DFT results

compound; space group; theory; remark; result
hexagonal HfSiC2; #186; PET-MAD-S 1.6 (machine-learned potential); -; cell volume (8 atoms) 104.9 Å³
monoclinic Bi3SbS3Te3; #6; LDA; -; "cell volume V (Z = 1) 284.6 Å³; volume per atom 28.46 Å³"
tetragonal MnAlSi; #129; r2SCAN; -; unit-cell volume (Z = 2) 71.52 Å³
Na3Mn2Sn2; P6/mmm; r2SCAN; -; "cell volume V (14 atoms) 557.8 Å³; volume per atom 39.84 Å³"
trigonal Ga2PAs; #156; LDA; -; "unit cell volume 84.62 Å³; number of formula units Z 1"
orthorhombic Nb6WAl; #65; HSE06; -; "unit cell volume 275.7 Å³; number of atoms in the cell 16; volume per atom 17.23 Å³"
hexagonal WMo3S8; #187; GFN1-xTB (tight binding); doubtful: it relaxed to a cell whose proportions differ from the given one's by over 8%; "cell volume 210.7 Å³; number of formula units Z 1; volume per atom 17.56 Å³"
monoclinic Hg2SO4; #13; revPBE+D3; -; "volume of the conventional unit cell 245.4 Å³; number of formula units Z 2"
rhombohedral Hf5Cr2N3; #166; r2SCAN; -; "unit cell volume (hexagonal axes) 440.8 Å³; number of atoms in the cell 30; volume per atom 14.69 Å³"
trigonal VNb3C2N2; #156; BEEF-vdW; -; "cell volume V 86.05 Å³; number of formula units Z 1"
orthorhombic Ti2ZnAl3; #65; r2SCAN; -; cell volume V (12 atoms) 185.6 Å³
hexagonal TaTiN2; #174; rev-vdW-DF2; -; unit cell volume (12 atoms) 131.0 Å³
MgO; Pm-3n; PET-OMAD-S (machine-learned potential); -; "conventional cell volume 175.2 Å³; number of atoms in the cell 12; volume per atom 14.60 Å³"
monoclinic Cs2HfS3; #11; SevenNet-l3i5 (machine-learned potential); -; "volume of the conventional unit cell (Z = 2) 364.9 Å³; volume per atom 30.41 Å³"
alpha-Pt2Si; -; PET-OMat-S (machine-learned potential); -; "unit cell volume 94.46 Å³; number of atoms in the cell 6"
tetragonal CaLa2Cu2O6; #139; r2SCAN+D3(BJ); -; volume of the conventional unit cell (Z = 2) 277.1 Å³
RbNi4As3; P4/mmm; r2SCAN; -; "cell volume V 144.5 Å³; number of formula units Z 1"
hexagonal HgTe; #186; Stillinger-Weber (force field); -; "volume of the unit cell (Z = 6) 404.4 Å³; volume per atom 33.70 Å³"
tetragonal MgNb2S6; #136; PBE; -; unit cell volume (18 atoms) 386.3 Å³
orthorhombic AgF2; #24; r2SCAN; -; "conventional cell volume 193.1 Å³; number of atoms in the cell 12"
trigonal AuAgCl6; #149; PBEsol; -; volume of the unit cell (8 atoms) 181.5 Å³
trigonal HfZr2CN2; #156; PBEsol; -; "unit cell volume 71.82 Å³; number of atoms in the cell 6"
tetragonal La3Hg2; #139; PBEsol; -; "cell volume V 288.0 Å³; number of atoms in the cell 10; volume per atom 28.80 Å³"
rhombohedral PbCdSSe; #160; PET-OMAD-S (machine-learned potential); -; cell volume (hexagonal axes, Z = 3) 286.1 Å³